Simulation summary

compound, symmetry, theory, unit cell volume [Å³], number of formula units Z
PdBe4Zn, No. 216, r2SCAN meta-GGA, 233.0, 4